Computed values

According to r2SCAN+rVV10, NbPt₆Ni₂ (space group C2/m, monoclinic) has a ΔEf of -0.3 eV/atom.
At the HSE06 level, Bi on Si's site next to In on Si's site in diamond cubic Si (space group Fd-3m) shows a total magnetization for charge state q = 0 of 0 μB.